Calculated properties

WC gives the Ta-Mn-Ni compound TaMnNi2 [No. 139] a total spin moment of 2.42 μB per formula unit.
DFT (r2SCAN) gives the Zr-Nb-Bi compound ZrNb2Bi [No. 129] a magnetic moment per formula unit of 0.00 μB.
DFT (r2SCAN) predicts that niobium gallium silicide (Nb2GaSi3) [No. 38] has a magnetic moment of 0.00 μB/formula unit.
r2SCAN+U+rVV10 gives chromium vanadium oxide (CrV3O10) [No. 115] a total magnetic moment of 1.00 μB per formula unit.
DFT (r2SCAN) gives calcium platinum aluminum silicide (CaPtAl4Si2) [No. 123] a total spin moment of 0.00 μB per formula unit.
r2SCAN+rVV10 predicts that PdLi2P2O7 [No. 74] has a magnetic moment of 0.00 μB per formula unit.
DFT (r2SCAN) predicts that scheelite-type V2ThPbO8 [No. 82] has a net magnetic moment of 0.00 μB/formula unit.
r2SCAN+rVV10 predicts that the Hf-Zr-Ta-Fe compound Hf2ZrTa3Fe6 [No. 65] (remark: another spin order may be lower) has a magnetic moment of 3.58 μB per formula unit.
r2SCAN+rVV10 gives bismuth indium selenide (Bi3In3Se8) [No. 166] a magnetic moment of 0.00 μB/formula unit.
DFT (r2SCAN) gives the La-Lu-Ru-Rh compound La2Lu5Ru2Rh2 [No. 139] (remark: the magnetic order is undecided) a magnetic moment of 0.00 μB per formula unit.
r2SCAN+U predicts that ferric niobate [No. 30] has a magnetic moment of 0.00 μB per formula unit.
DFT-PBEsol gives cadmium vanadium oxide (CdVO3) [No. 140] a magnetic moment of 0.15 μB/formula unit.
DFT-PBE gives gaspéite (nickelous carbonate) a net magnetic moment of 0.00 μB per formula unit.
r2SCAN+rVV10 predicts that MnTl2SiTe4 [No. 121] has a total spin moment per formula unit of 0.00 μB.
DFT (r2SCAN) gives the Sm-Co-Ga compound SmCoGa4 [No. 63] (remark: 4f moments left out) a magnetic moment of 0.00 μB per formula unit.
r2SCAN+rVV10 gives cesium scandium plutonium telluride (Cs3ScPu2Te6) [No. 12] a total magnetic moment of 0.00 μB per formula unit.
DFT (r2SCAN) predicts that Ba2Y2C5N10 [No. 12] has a total magnetic moment per formula unit of 0.00 μB.
DFT-PBEsol predicts that Cu4GaFe3S8 [C2] (remark: not the ground state; doubtful: it relaxed to a cell whose proportions differ from the given one's by over 8%) has a total spin moment per formula unit of 10.41 μB.
r2SCAN+rVV10 predicts that potassium ytterbium selenide [No. 166] has a net magnetic moment of 0.00 μB per formula unit.
r2SCAN+U gives MnBrF2 [P4/mmm] a magnetic moment per formula unit of 4.0 μB.
B3LYP predicts that CdCu2GeTe2S2 [No. 5] has a total spin moment of 0.00 μB/formula unit.
r2SCAN+U gives CuMg2Co3O8 [R3m] a magnetic moment of 2.00 μB/formula unit.
r2SCAN+rVV10 gives Tl2NaSbTe4 [No. 121] a total spin moment of 0.00 μB per formula unit.
DFT (r2SCAN) predicts that the Gd-Pb compound GdPb3 [No. 221] has a total magnetic moment of 0.00 μB per formula unit.
DFT (r2SCAN) gives Li3Sc5Pt4Si4 [P-43m] a total spin moment of 2.00 μB/formula unit.
DFT (r2SCAN) predicts that sodium titanium nitride (Na2TiN2) [No. 72] has a total magnetic moment of 0.00 μB per formula unit.
r2SCAN+rVV10 predicts that Sc2SeS2 [No. 12] has a magnetic moment of 0.00 μB/formula unit.
DFT (r2SCAN) predicts that barium yttrium hydride (BaY3H5) [No. 129] has a net magnetic moment of 0.00 μB per formula unit.
DFT-PBEsol predicts that L10 FeNi has a magnetic moment per formula unit of 3.24 μB.
DFT (LDA) predicts that the Fe-Ga-Al compound FeGaAl [No. 47] has a magnetic moment of 0.00 μB per formula unit.
DFT-PBE predicts that iridium(IV) fluoride [No. 43] has a magnetic moment per formula unit of 1.0 μB.
hybrid DFT (HSE06) gives silver beryllium tin selenide (Ag2BeSnSe4) [No. 121] a total spin moment per formula unit of 0.00 μB.